Calculated properties

* half-Heusler PdScSb: r2SCAN B/G 2.15, longitudinal elastic wave velocity (vl) 4.98 km/s, transverse speed of sound 2.67 km/s, mean sound velocity vm 2.98 km/s, Debye temperature θD 320 K, amorphous limit of the lattice thermal conductivity 0.75 W m-1 K-1
* TaPbF7 (space group P21/m): r2SCAN B/G 2.17, longitudinal elastic wave velocity (vl) 3.53 km/s, transverse speed of sound 1.89 km/s, mean sound velocity vm 2.11 km/s, Debye temperature θD 263 K, amorphous limit of the lattice thermal conductivity 0.72 W m-1 K-1
* anti-bixbyite magnesium phosphide: r2SCAN B/G 1.73, longitudinal elastic wave velocity (vl) 7.27 km/s, transverse speed of sound 4.15 km/s, mean sound velocity vm 4.61 km/s, Debye temperature θD 493 K, amorphous limit of the lattice thermal conductivity 1.1 W m-1 K-1
* Ta5W4 (space group I4/mmm): r2SCAN (remark: metallic, and in good metals electrons carry most of the heat) B/G 3.61, longitudinal elastic wave velocity (vl) 4.37 km/s, transverse speed of sound 1.96 km/s, mean sound velocity vm 2.22 km/s, Debye temperature θD 257 K, amorphous limit of the lattice thermal conductivity 0.70 W m-1 K-1
* Nb4LaO6 (space group P4/mmm): r2SCAN (remark: metallic, and in good metals electrons carry most of the heat) B/G 1.89, longitudinal elastic wave velocity (vl) 7.17 km/s, transverse speed of sound 3.99 km/s, mean sound velocity vm 4.44 km/s, Debye temperature θD 567 K, amorphous limit of the lattice thermal conductivity 1.5 W m-1 K-1
* VNb2Se6 (space group P-1): r2SCAN+rVV10 B/G 1.58, longitudinal elastic wave velocity (vl) 3.10 km/s, transverse speed of sound 1.81 km/s, mean sound velocity vm 2.01 km/s, Debye temperature θD 211 K, amorphous limit of the lattice thermal conductivity 0.47 W m-1 K-1
* Pd3La2Sb (space group P63/mmc): r2SCAN (remark: metallic, and in good metals electrons carry most of the heat) B/G 4.24, longitudinal elastic wave velocity (vl) 3.73 km/s, transverse speed of sound 1.58 km/s, mean sound velocity vm 1.79 km/s, Debye temperature θD 184 K, amorphous limit of the lattice thermal conductivity 0.46 W m-1 K-1
* IrMnCrTi (space group F-43m): r2SCAN (remark: metallic, and in good metals electrons carry most of the heat) B/G 1.65, longitudinal elastic wave velocity (vl) 5.48 km/s, transverse speed of sound 3.17 km/s, mean sound velocity vm 3.52 km/s, Debye temperature θD 432 K, amorphous limit of the lattice thermal conductivity 1.1 W m-1 K-1
* Dy5Ni2In4 (space group Pbam): r2SCAN (remark: metallic, and in good metals electrons carry most of the heat) B/G 1.85, longitudinal elastic wave velocity (vl) 3.72 km/s, transverse speed of sound 2.09 km/s, mean sound velocity vm 2.32 km/s, Debye temperature θD 243 K, amorphous limit of the lattice thermal conductivity 0.54 W m-1 K-1
* Sc2TaB6 (space group P6/mmm): r2SCAN (remark: metallic, and in good metals electrons carry most of the heat) B/G 0.97, longitudinal elastic wave velocity (vl) 9.33 km/s, transverse speed of sound 6.15 km/s, mean sound velocity vm 6.73 km/s, Debye temperature θD 945 K, amorphous limit of the lattice thermal conductivity 2.7 W m-1 K-1
* calcium thioaluminate (space group Cccm): r2SCAN B/G 1.69, longitudinal elastic wave velocity (vl) 5.76 km/s, transverse speed of sound 3.31 km/s, mean sound velocity vm 3.68 km/s, Debye temperature θD 391 K, amorphous limit of the lattice thermal conductivity 0.88 W m-1 K-1
* AlNaCs2Sb2 (space group Ibam): r2SCAN+rVV10 B/G 2.03, longitudinal elastic wave velocity (vl) 2.75 km/s, transverse speed of sound 1.50 km/s, mean sound velocity vm 1.67 km/s, Debye temperature θD 150 K, amorphous limit of the lattice thermal conductivity 0.29 W m-1 K-1